Free carriers (electrons) in CaBiO3 (R3) was studied in HSE06+SOC, where its maximum PF/τ at 300 K equals 9.6 ×10¹⁰ W/(m K² s), its maximum PF/τ at 600 K equals 14 ×10¹⁰ W/(m K² s) and its maximum PF/τ at 900 K equals 12 ×10¹⁰ W/(m K² s).
La10Ga5Br4 (I4/mcm) was studied in r²SCAN+rVV10, where its ρλ along the worst axis equals 104 ×10⁻¹⁶ Ω m² and its spin polarization of the current equals -7 %.
Ag5BrI4 (I4/mmm) (-2% biaxial strain in the (110) plane) was studied in GFN1-xTB (tight binding), where its mean atomic volume equals 27.5 Å^3/atom.
Ba3Ni2Sn7 (Cmmm) was studied in r2SCAN meta-GGA, where its mean net atomic charge of Ba from Bader analysis equals 1.17 e, its mean net atomic charge of Ni from Bader analysis equals -0.49 e and its mean net atomic charge of Sn from Bader analysis equals -0.36 e.
Within r²SCAN+SOC, holes in Hg3Se2S (Cc) (remark: The undoped crystal's own electrons and holes change the coefficient by 10 μV/K or more up to 10¹⁹ per cm³ at 300 K, up to 10²⁰ at 600 K and up to 10²⁰ at 900 K, and the second set's often at heavier doping and lower temperature too. Those values, of which some even have their sign reversed, hang on the gap, and on giving electrons and holes the same relaxation time. r2SCAN can close a real gap. HSE06 gives these bands no gap) is found to have a Seebeck coefficient at 900 K and a carrier concentration of 1e+18 cm⁻³ of -32 μV K⁻¹, a Seebeck coefficient at 900 K and a carrier concentration of 1e+19 cm⁻³ of -7 μV K⁻¹, a Seebeck coefficient at 900 K and a carrier concentration of 1e+20 cm⁻³ of 171 μV K⁻¹ and a Seebeck coefficient at 900 K and a carrier concentration of 1e+21 cm⁻³ of 123 μV K⁻¹.
Within r2SCAN meta-GGA, amorphous Si22.1Y8.5Mg6.3O63.2 (remark: a learned potential made the glass) is found to have a formation energy per atom of -3.128 eV per atom.
Within HSE06+D3, V2O5 (Pmmn) (remark: relaxed again to a c axis 10% shorter than its try's) is found to have a B0 of 71.6 GPa, an elastic shear modulus μ at the HSE06 level of 38 GPa and a HSE06 Young's modulus of 96 GPa. In the lab, it shows a bulk modulus of 50 GPa.
Within r²SCAN+rVV10, amorphous SiBN:H (36 at.% Si, 21 at.% B, 16 at.% N and 27 at.% H, 2.011 g/cc) (remark: a learned potential made the glass) is found to have a P of 0.8 GPa.
Within r2SCAN meta-GGA, Zr2Pt3CuSi4 (P-4m2) is found to have an optical absorption per unit volume of a small spherical particle in water between 400 and 700 nm of 12 μm²/μm³ and an optical absorption per unit volume of a small spherical particle in water between 700 and 1350 nm of 5.6 μm²/μm³.
Within r2SCAN meta-GGA, K2LaBiO4 (P2/m) is found to have a computed minimum direct band gap of 2.70 eV and a computed fundamental gap including spin–orbit effects of 1.92 eV.
kyawthuite (bismuth antimonate) (C2/c) was studied in r2SCAN meta-GGA, where its strongest IR peak position equals 373 cm^-1, its maximum IR mode intensity equals 988 km/mol, its sum of infrared (IR) band intensities equals 5706 km/mol and its wavenumber of the highest-lying longitudinal polar phonon equals 750 cm^-1.
AgSnBr3 (P1) (on the lattice of AgSnCl3) was studied in DFT (PBEsol), where its mean distance to the closest neighbouring atom equals 2.643 Å and its d_avg (Br site to first-shell neighbours) equals 2.797 Å.
Sn2TiS4Se2 (C2/m) was studied in rMS-RPBEl (remark: doubtful: it includes the strain energy of another functional's geometry), where its formation energy per atom equals -0.53 eV per atom.
Ba(Cs) in Cs2CdSn3Se8 (P212121) (site 4a at 0.24 0.18 0.16, in the growth that favours it most) was studied in r²SCAN+rVV10 with HSE06 band edges (remark: further charges may be stable), where its formation energy with the Fermi level at midgap equals 0.54 eV.
Within r2SCAN meta-GGA, Fe3Ru (P4/mmm) is found to have a Fe-3d N(EF) per eV per Fe atom of 0.42 and a Ru-4d N(EF) per eV per Ru atom of 1.24.
Within HSE06 hybrid DFT, Te occupying the Si site at the junction of C49 TiSi2(021) with Si(110) (1.19×10¹⁴ per cm²) (remark: an idealized interface; the same calculation in r2SCAN failed its lab check) is found to have an electron Schottky barrier height of 0.27 eV and a hole barrier height of 0.88 eV.
KSn2I4Cl (Cmcm) was studied in HSE06 hybrid DFT, where its computed minimum direct band gap equals 1.92 eV.
Within r2SCAN meta-GGA, the XPS Sb 3d signal of InAlSb2 (I-42d) (reference: antimony, in space group 166) is found to have a binding energy below the valence band edge of 527.42 eV, a core-level shift (CLS) of -0.78 eV, an initial-state CLS of -1.22 eV and a final-state contribution to the core-level shift of 0.44 eV.
YCu3Rh4O12 (Im-3) was studied in r²SCAN+U, where its net spin moment equals 0.30 μB per atom.
Cr3Ni5 (Cmmm) was studied in r2SCAN meta-GGA, where its ωp equals 3.58 eV, its √⟨v_F²⟩ equals 2.46 ×10⁵ m/s, its resistivity–mean free path product (ρλ) equals 10.9 ×10⁻¹⁶ Ω m², its min. plasma freq. equals 3.24 eV, its max. plasma freq. equals 3.83 eV and its resistivity–mean free path product along the best axis equals 9.73 ×10⁻¹⁶ Ω m².
η-Mo3Co3N was studied in r2SCAN meta-GGA, where its ωp equals 1.81 eV, its √⟨v_F²⟩ equals 1.52 ×10⁵ m/s, its resistivity–mean free path product (ρλ) equals 26.4 ×10⁻¹⁶ Ω m² and its spin polarization of the current equals -35 %.
Ca6MnN5 (P63/mcm) was studied in r2SCAN meta-GGA, where its closest Mn–N contact distance equals 1.77 Å and its closest Ca–N contact distance equals 2.40 Å.
Within r2SCAN meta-GGA, PtAg8Au2 (Immm) is found to have a ρλ along the worst axis of 14.4 ×10⁻¹⁶ Ω m².
Within DFT (PBEsol), Ni(Al) in HfFePdAl (I-4m2) (1 in 8) is found to have an average DOS within approximately ±0.4 eV of the Fermi level of 0.684 states/eV per atom, a total spin moment ms of the cell of 0.000 μ_B and a highest spin magnetic moment among all atomic sites of 1.153 μ_B.